Computed values

With r2SCAN meta-GGA, we obtain for Ba2CaWN4 (space group Pmmn) an energy above the hull (EAH) of 63 meV/atom, a cohesive energy (E_coh) of 5.31 eV per atom, a density of 5.93 g/cc and a formation energy with SOC of -1.143 eV per atom.
Calculations on La7Ta3W4O30 (space group P-1) with r2SCAN meta-GGA yield an energy above the hull (EAH) of 0.0 meV/atom, a cohesive energy (E_coh) of 7.07 eV per atom, a density of 7.80 g/cc and a formation energy with SOC of -3.232 eV per atom.
With r²SCAN+U, we obtain for Fe4OF7 (space group Cm) an energy above the hull (EAH) of 33 meV/atom and a density of 4.31 g/cc.
Calculations on Ba2SnF8 (space group C2/m) with r2SCAN meta-GGA yield an energy above the hull (EAH) of 35 meV/atom, a cohesive energy (E_coh) of 4.86 eV per atom, a density of 4.48 g/cc and a formation energy with SOC of -3.554 eV per atom.
With r2SCAN meta-GGA, we obtain for In2(CN2)3 (space group R-3c) an energy above the hull (EAH) of 0.0 meV/atom, a cohesive energy (E_coh) of 5.17 eV per atom and a density of 3.75 g/cc.
Calculations on Fr2RbAmF6 (space group R-3m) with r2SCAN meta-GGA yield an energy above the hull (EAH) of 15 meV/atom, a density of 6.06 g/cc and a formation energy with SOC of -3.328 eV per atom.
Calculations on CaBi2O4 (space group Pnma) with r2SCAN meta-GGA yield an energy above the hull (EAH) of 114 meV/atom, a cohesive energy (E_coh) of 4.33 eV per atom, a density of 8.20 g/cc and a formation energy with SOC of -1.632 eV per atom.
With r²SCAN+U, we obtain for CsNa2NpI8 (space group P2/m) an energy above the hull (EAH) of 84 meV/atom and a density of 4.24 g/cc.
With r²SCAN+U, we obtain for LaCrO4 (space group P21/c) an energy above the hull (EAH) of 0.0 meV/atom and a density of 5.14 g/cc.
With r²SCAN+rVV10, we obtain for SrAu2SiS4 (space group I222) an energy above the hull (EAH) of 54 meV/atom, a cohesive energy (E_coh) of 4.25 eV per atom, a density of 5.75 g/cc and a formation energy with SOC of -0.907 eV per atom.
With r²SCAN+rVV10, we obtain for Rb2UO2Cl4 (space group C2/m) an energy above the hull (EAH) of 0.0 meV/atom, a cohesive energy (E_coh) of 4.62 eV per atom, a density of 4.18 g/cc and a formation energy with SOC of -2.566 eV per atom.
With r²SCAN+rVV10, we obtain for Zr2TiS6 (space group C2/m) an energy above the hull (EAH) of 19 meV/atom, a cohesive energy (E_coh) of 5.61 eV per atom and a density of 3.59 g/cc.
Calculations on PdSb2O6 (space group P42/mnm) with r2SCAN meta-GGA yield an energy above the hull (EAH) of 0.0 meV/atom, a cohesive energy (E_coh) of 4.15 eV per atom, a density of 6.89 g/cc and a formation energy with SOC of -1.224 eV per atom.
With r²SCAN+rVV10, we obtain for Sm(NH2SO3)3·H2O (space group P-1) (remark: 4f levels left out) an energy above the hull (EAH) of 73 meV/atom and a density of 2.92 g/cc.
Calculations on Rb2ThSe3 (space group C2/m) with r²SCAN+rVV10 yield an energy above the hull (EAH) of 0.0 meV/atom, a cohesive energy (E_coh) of 4.51 eV per atom, a density of 5.16 g/cc and a formation energy with SOC of -1.828 eV per atom.
Calculations on C12H6N2S4 (space group P2_1/c) with r²SCAN+rVV10 yield an energy above the hull (EAH) of 269 meV/atom, a cohesive energy (E_coh) of 5.22 eV per atom and a density of 1.71 g/cc.